First-principles data

r2SCAN run on potassium sodium niobate (KNaNb2O6) (Pm) finished: density = 4.49 g/cm^3, energy above the lowest-energy combination of other phases = 13 meV per atom, cohesive energy Ec = 5.92 eV atom⁻¹ [measured: Na0.5K0.5NbO3 (alloy, Amm2): density = 4.46 g/cm³ (ceramic, hot pressed, 98.9% dense)]
HSE06 run on Ga2Ge2O7(100) (P21/c), terminated by O over Ga, from the bulk band edges finished: surface ionization potential (IP) = 9.9 eV